Within r2SCAN+rVV10, AuSbO$_2$ in P-1, #2 is found to have a conventional cell volume (80 atoms) of 1163 Å³.

RbSiH$_2$ in C2, #5 was studied in r2SCAN, where its cell volume (16 atoms) equals 387.5 Å³.

Zn6Se2TeS3 in P1 was studied in GAM, where its conventional cell volume equals 284.1 Å³ and its number of atoms in the cell equals 12.

NbVPt2 in P4/mmm, #123 was studied in r2SCAN, where its unit cell volume (Z = 1) equals 60.40 Å³.

Within MACE-MPA-0 (machine-learned potential), In$_2$Ga$_3$As$_3$Sb$_2$ in Cm, #8 is found to have a volume of the conventional unit cell (20 atoms) of 570.5 Å³.

Within SevenNet-0 (machine-learned potential), Ba$_2$CaPbTi$_4$O$_{12}$ in I4mm, #107 is found to have a cell volume V of 527.0 Å³ and a number of atoms in the cell of 40.

Rh3Ga in Fmmm was studied in MACE-MPA-0 (machine-learned potential), where its unit cell volume (16 atoms) equals 225.9 Å³.

Within HSE06, MnCl2 in Pnnm is found to have a cell volume V of 137.0 Å³ and a number of atoms in the cell of 6.

Within r2SCAN, InGa$_2$B$_2$As$_5$ in R3m, #160 is found to have a unit-cell volume (hexagonal axes, Z = 3) of 604.1 Å³.

Within SG4, Ag$_2$HgSnS$_3$Te in Cm, #8 is found to have a unit cell volume of 410.4 Å³ and a number of atoms in the cell of 16.

SrV$_2$O$_5$ in Pmmn, #59 was studied in HSE06, where its unit cell volume (16 atoms) equals 215.8 Å³.

MgGe$_5$ in P-62m, #189 was studied in SevenNet-0 (machine-learned potential), where its unit cell volume equals 117.7 Å³ and its number of atoms in the cell equals 6.